Task: estimate the r2SCAN+rVV10 result for BiHfSe (P3m1, #156).
Answer: real relative permittivity (n² − k²) at 633 nm 0.26 and Im(ε) at 633 nm 13

Task: estimate the r²SCAN result for NbRh6Sn (P4/mmm).
Answer: real relative permittivity (n² − k²) at 633 nm 5.0 and Im(ε) at 633 nm 38

Task: estimate the r²SCAN result for Sn5Sb (P6/mmm).
Answer: real relative permittivity (n² − k²) at 633 nm -26 and Im(ε) at 633 nm 28

Q: What does r²SCAN give for Zr8Pd3Au (P4/mmm)?
A: The real relative permittivity (n² − k²) at 633 nm is -6.2 and the Im(ε) at 633 nm is 28.

Task: estimate the r²SCAN result for Ti₂VCo (Fm3̄m, #225).
Answer: real relative permittivity (n² − k²) at 633 nm 14 and Im(ε) at 633 nm 26

Q: What does r²SCAN give for ZrZnGe₂ (P4/nmm, #129)?
A: The real relative permittivity (n² − k²) at 633 nm is 4.0 and the Im(ε) at 633 nm is 27.

Q: What does r²SCAN give for SrRh₄Ga₆ (P6̄m2, #187)?
A: The real relative permittivity (n² − k²) at 633 nm is -8.8 and the Im(ε) at 633 nm is 19.

Task: estimate the r²SCAN result for Mg7Ga (P-6m2).
Answer: real relative permittivity (n² − k²) at 633 nm -35 and Im(ε) at 633 nm 15

Q: What does r²SCAN give for Chevrel phase MgMo₆S₈?
A: The real relative permittivity (n² − k²) at 633 nm is 19 and the Im(ε) at 633 nm is 15.

Task: estimate the r²SCAN result for LaPt₆Ge₃Si (P6̄m2, #187).
Answer: real relative permittivity (n² − k²) at 633 nm 3.2 and Im(ε) at 633 nm 18

Task: estimate the r²SCAN result for Ca₂GaAl₇ (P4mm, #99).
Answer: real relative permittivity (n² − k²) at 633 nm 8.6 and Im(ε) at 633 nm 34

Q: What does r²SCAN give for MgRh6Ga5 (Immm)?
A: The real relative permittivity (n² − k²) at 633 nm is 3.6 and the Im(ε) at 633 nm is 16.

Task: estimate the r²SCAN result for SrMg₃Pt₂ (C2/m, #12).
Answer: real relative permittivity (n² − k²) at 633 nm -11 and Im(ε) at 633 nm 14

Q: What does r²SCAN give for CrIrAl₂ (Fm3̄m, #225)?
A: The real relative permittivity (n² − k²) at 633 nm is 5.0 and the Im(ε) at 633 nm is 12.

Task: estimate the r²SCAN result for SrCaRuO4 (I4mm).
Answer: real relative permittivity (n² − k²) at 633 nm 4.7 and Im(ε) at 633 nm 0.17

Task: estimate the r2SCAN+rVV10 result for telluronevskite (Bi₃TeSe₂) (P3̄m1, #164).
Answer: real relative permittivity (n² − k²) at 633 nm 26 and Im(ε) at 633 nm 24